At the DFT-r2SCAN level, MgZn$_{2}$Al$_{6}$ (C2/m) shows a shear modulus G of 30.5 GPa, a Young's modulus of elasticity of 81.4 GPa, a Poisson ratio (ν) of 0.33, a calculated density of 3.60 g/cm^3, a bulk modulus B of 81.0 GPa and a universal anisotropy index A^U of 0.20.
At the r2SCAN shifted to the HSE06 gap level, Ga$_{2}$SiS (I-42d) shows a computed absorption onset relative to the band gap of 0.16 eV, an E$_{onset}$ (direct absorption, α = 10/μm) of 2.68 eV, a direct optical absorption coefficient α at λ = 589 nm of 0.00 per μm and a limiting efficiency of a 0.5-micrometre-thick solar cell based on the direct absorption spectrum of 15.4 %.
At the DFT-r2SCAN level, lithium at an interstitial site next to a gallium substitutional on silicon (Li$_\text{i}$–Ga$_\text{Si}$) in quartz (SiO$_{2}$) (P3$_{2}$21) (remark: Ga_Si–Li_i can rearrange into a lower defect) shows a (+1/0) charge transition level above the VBM of -0.11 eV.
At the DFT-r2SCAN level, the (11-20) surface of TlCdSbCl6 (P312) (6.8 Å film) shows a surface ionisation energy of 7.36 eV.
At the r2SCAN+rVV10 level, cubic LiGa(111) on a tetragonal titanium aluminide (101) substrate shows a work of separation per unit area of 1.74 J/m2, a d$_{min}$ (film–substrate) of 2.50 Å and a work function difference (LiGa minus TiAl) of -1.33 eV.
At the r2SCAN+D3(BJ) level, C14H14N4O4 (P-1) (remark: doubtful) shows an electron band mass of 3.70 m₀.
According to DFT-r2SCAN, Rb$_{2}$Mo$_{2}$O$_{7}$ (Ama2) has an effective mass of electrons along the crystallographic a axis of 12 m₀ and an effective mass of electrons along the crystallographic b axis of 27 m₀.
According to r2SCAN+rVV10, Na2SrCl4 (Cmcm) has an effective mass of electrons along the crystallographic a axis of 0.48 m₀, an effective mass of electrons along the crystallographic b axis of 0.96 m₀ and an electron mass parallel to the c-axis of 1.1 m₀.